We ran MACE-MPA-0 (machine-learned potential) on Mo2V3Hf2 in R-3m and found that its conventional cell volume (hexagonal axes) is 344.5 Å³, its number of atoms in the cell is 21 and its volume per atom is 16.41 Å³. We ran LDA on Cu2CdSiS4 in I-42m and found that its conventional cell volume (16 atoms) is 292.2 Å³.